First-principles data

1. orthorhombic Ca2SiO4 (010) on top of tetragonal Sr3SiO5 (110): r2SCAN+rVV10 work per unit area to separate the interface into two free surfaces 1.58 J m⁻², shortest interfacial contact distance 2.21 Å, interfacial dipole shift 0.379 eV